With r²SCAN with HSE06 band edges, we obtain for interstitial O in Sr6SnO8 [Fm-3m] (in the growth that favours it most) a formation energy for EF in the middle of the band gap of 1.37 eV.
Calculations on fluorine replacing oxygen (FO) in palmierite (potassium lead sulfate) (site 6c at 0 0 0.33, in the growth that favours it most) with r²SCAN with HSE06 band edges yield a formation energy for EF in the middle of the band gap of 1.18 eV.
With r²SCAN+rVV10 with HSE06 band edges, we obtain for a vacant barium site (VBa) in BaB2Se4 [Cccm, orthorhombic] (in the growth that favours it most) a formation energy for EF in the middle of the band gap of 0.97 eV.
With r²SCAN with HSE06 band edges, we obtain for a germanium-on-tin antisite defect (GeSn) in ordered Sn0.25Ge0.75O2 [Immm, orthorhombic] (in the growth that favours it most) (remark: further charges may be stable; Its formation energy is below zero at every Fermi level, so either the crystal takes up this defect in bulk, or a competing phase that would limit it isn't listed) a formation energy for EF in the middle of the band gap of -0.48 eV.
Calculations on fluorine replacing oxygen (FO) in auric oxide [Fdd2, orthorhombic] (site 8a at 0 0 0.06, in equilibrium with the phases into which the crystal would decompose) with r²SCAN with HSE06 band edges yield a formation energy for EF in the middle of the band gap of 0.44 eV.
With r²SCAN with HSE06 band edges, we obtain for europium replacing calcium (EuCa) in NbLaCa2O6 [R3, rhombohedral] (site 3a at 0 0 0, in the growth that favours it most) a formation energy for EF in the middle of the band gap of -0.38 eV.
Calculations on vanadium replacing cadmium in BeCdS2 [I-42d, tetragonal] (in the growth that favours it most) with r²SCAN with HSE06 band edges yield a formation energy for EF in the middle of the band gap of 1.16 eV.
With r²SCAN with HSE06 band edges, we obtain for the sulfur self-interstitial (S_i) in ordered Sc2Se0.5S2.5 [C2/m, monoclinic] (in the growth that favours it most) (remark: further charges may be stable) a formation energy for EF in the middle of the band gap of 1.34 eV.
Calculations on sulfur replacing oxygen (SO) in cubic lanthana [Ia-3, cubic] (in the growth that favours it most) with r²SCAN with HSE06 band edges (remark: further charges may be stable) yield a formation energy for EF in the middle of the band gap of 1.90 eV.
With r²SCAN with HSE06 band edges, we obtain for chlorine replacing oxygen (ClO) in Pb2B2O5 [P1, triclinic] (site 1a at 0.9 0.43 0.41, in the growth that favours it most) a formation energy for EF in the middle of the band gap of 0.71 eV.
With r²SCAN+rVV10 with HSE06 band edges, we obtain for As on Ge's site in GeO [Pca21] (in the growth that favours it most) (remark: further charges may be stable) a formation energy for EF in the middle of the band gap of 1.91 eV.
Calculations on chromium replacing antimony (CrSb) in Na3SbO3 [I-43m, cubic] (in the growth that favours it most) with r²SCAN with HSE06 band edges yield a formation energy for EF in the middle of the band gap of 1.26 eV.